First-principles data

DFT (r2SCAN) gives Pb₃Hg₃SeTeS₄ (Cm) an enthalpy of formation of -0.31 eV/atom. r²SCAN+U predicts that Sr$_2$MnSnO$_6$ (Fm$\bar{3}$m, #225) has an enthalpy of formation of -2.52 eV/atom. r²SCAN+rVV10 gives Ba$_6$AsP$_3$ (R3, #146) an enthalpy of formation of -1.21 eV/atom. DFT (r2SCAN) gives Mg$_{21}$O$_{20}$ (Pmmm, #47) an enthalpy of formation of -2.78 eV/atom. DFT (r2SCAN) predicts that La$_2$ScRh$_3$Ge$_4$ (P$\bar{4}$m2, #115) has an enthalpy of formation of -0.91 eV/atom. MACE-MPA-0 (machine-learned potential) predicts that V$_4$CrS$_4$ (I4/m, #87) has an enthalpy of formation of -0.82 eV/atom. r²SCAN+rVV10 predicts that Cs$_2$TiSe$_3$ (Cmcm, #63) has an enthalpy of formation of -1.52 eV/atom. r²SCAN+rVV10 gives Na$_2$AgAsSe$_4$ (I$\bar{4}$, #82) an enthalpy of formation of -0.56 eV/atom. DFT (r2SCAN) gives Sc$_2$O$_2$Te (P$\bar{3}$m1, #164) an enthalpy of formation of -2.94 eV/atom. MACE-MPA-0 (machine-learned potential) predicts that Pb$_2$AsI (R3m, #160) has an enthalpy of formation of -0.34 eV/atom. r²SCAN+rVV10 gives C17H13ClO2 (P21) an enthalpy of formation of -0.09 eV/atom. DFT (r2SCAN) predicts that AgIn$_6$Ga$_2$ (C2/m, #12) has an enthalpy of formation of 0.05 eV/atom. DFT (PBEsol) predicts that Al$_2$Se$_3$S$_2$ (Cm, #8) has an enthalpy of formation of -0.63 eV/atom. BEEF-vdW gives calcite-type ZnCO$_3$ an enthalpy of formation of -1.41 eV/atom. In the lab, it shows a formation enthalpy of -812.78 kJ/mol (smithsonite, 298 K). SOGGA predicts that Pb$_2$Cd$_2$STe$_3$ (C2/m, #12) (remark: doubtful: it includes the strain energy of another functional's geometry) has an enthalpy of formation of -0.29 eV/atom. optB88-vdW predicts that CsInW$_2$O$_8$ (P$\bar{3}$m1, #164) (remark: doubtful: it includes the strain energy of another functional's geometry) has an enthalpy of formation of -2.27 eV/atom. DFT (r2SCAN) gives Au$_2$In$_2$Sn (P$\bar{3}$m1, #164) an enthalpy of formation of -0.16 eV/atom. DFT (r2SCAN) predicts that YMg$_2$SbO$_6$ (C2/m, #12) has an enthalpy of formation of -2.68 eV/atom. SevenNet-l3i5 (machine-learned potential) predicts that Sr$_2$Pd$_2$FeRuGe$_4$ (C222, #21) has an enthalpy of formation of -0.55 eV/atom. LAK gives Cu2ZnGeSe2Te2 (Fmm2) (remark: doubtful: it includes the strain energy of another functional's geometry) an enthalpy of formation of -0.33 eV/atom. DFT (LDA) predicts that NbRhCo$_4$ (F$\bar{4}$3m, #216) (remark: doubtful: it includes the strain energy of another functional's geometry) has an enthalpy of formation of -0.17 eV/atom. MS2 gives Ca$_3$LaRh$_4$ (R$\bar{3}$m, #166) an enthalpy of formation of -0.27 eV/atom. DFT (r2SCAN) predicts that LuOs$_2$Si$_2$ (I4/mmm, #139) has an enthalpy of formation of -0.74 eV/atom. DFT (r2SCAN) predicts that Zr$_3$Rh$_7$Si$_4$ (C2/m, #12) has an enthalpy of formation of -1.06 eV/atom.